Simulation summary

formula  space group  case  method  high-frequency dielectric constant with the band gap corrected to the HSE06 value  ε_static (Eg widened to the HSE06 value)
TlYS2  R-3m  carriers: electrons  PBEsol, with the gap widened to HSE06's  6.5  27.7
ottemannite Sn₂S₃  -  -  PBEsol, with the gap widened to HSE06's  10.1  22.2
CaGe₄O₉  C2, no. 5  -  PBEsol, with the gap widened to HSE06's  3.2  12.6